Computed values

According to r2SCAN+U, MoGaO4 (I4_1md, #109) has a number of electrons in occupied 4s states per Ga atom of 0.5, a mean energy of the filled gallium 4s states measured from the valence band edge of -6.16 eV, a number of electrons in occupied 4p states per Ga atom of 0.7, a mean energy of the filled gallium 4p states measured from the valence band edge of -4.41 eV, a number of electrons in occupied 4d states per Mo atom of 3.5 and a mean energy of the filled molybdenum 4d states measured from the valence band edge of -3.82 eV.

At the r²SCAN level, GaPdMgSc (F-43m, #216) shows a number of electrons in occupied 4p states per Ga atom of 2.9 and a band center ε_4p − E_F of occupied Ga states of -2.51 eV.

At the r2SCAN+U level, PuNaK2Br6 (P2_1/c, #14) shows a number of electrons in occupied 3p states per K atom of 6.0, a mean energy of the filled potassium 3p states measured from the valence band edge of -12.76 eV, a number of electrons in occupied 6d states per Pu atom of 1.9, a number of electrons in occupied 5f states per Pu atom of 5.2, a mean energy of the filled plutonium 5f states measured from the valence band edge of -0.56 eV and a number of electrons in occupied 4p states per Br atom of 5.5.

At the r²SCAN level, Hf2Ti3In3 (Immm) shows a number of electrons in occupied 5d states per Hf atom of 3.1, a band center ε_5d − E_F of occupied Hf states of -1.60 eV, a number of electrons in occupied 3d states per Ti atom of 2.8, a band center ε_3d − E_F of occupied Ti states of -1.47 eV, a number of electrons in occupied 5s states per In atom of 1.1 and a band center ε_5s − E_F of occupied In states of -6.32 eV.

At the r2SCAN+U+rVV10 level, H3OFeAs2F13 (Pnma, #62) shows a number of electrons in occupied 3d states per Fe atom of 6.1, a mean energy of the filled iron 3d states measured from the valence band edge of -3.01 eV, a number of electrons in occupied 1s states per H atom of 0.3, a mean energy of the filled hydrogen 1s states measured from the valence band edge of -10.69 eV, a number of electrons in occupied 4s states per As atom of 0.6 and a mean energy of the filled arsenic 4s states measured from the valence band edge of -12.07 eV.

At the r2SCAN+rVV10 level, ZnNa6Br8 (Fm-3m, #225) shows a number of electrons in occupied 3d states per Zn atom of 10, a mean energy of the filled zinc 3d states measured from the valence band edge of -5.08 eV, a number of electrons in occupied 4p states per Br atom of 5.7 and a mean energy of the filled bromine 4p states measured from the valence band edge of -1.01 eV.

At the r²SCAN level, CuInCr4Se8 (F-43m) shows a number of electrons in occupied 3d states per Cu atom of 9.7, a mean energy of the filled copper 3d states measured from the valence band edge of -1.60 eV, a number of electrons in occupied 5s states per In atom of 1.0, a mean energy of the filled indium 5s states measured from the valence band edge of -6.92 eV, a number of electrons in occupied 5p states per In atom of 1.6 and a number of electrons in occupied 3d states per Cr atom of 4.7.

According to r²SCAN, Sn3Y4 (I-43d, #220) has a number of electrons in occupied 4d states per Y atom of 2.0, a band center ε_4d − E_F of occupied Y states of -2.16 eV, a number of electrons in occupied 5s states per Sn atom of 1.4, a band center ε_5s − E_F of occupied Sn states of -7.52 eV, a number of electrons in occupied 5p states per Sn atom of 3.2 and a band center ε_5p − E_F of occupied Sn states of -2.12 eV.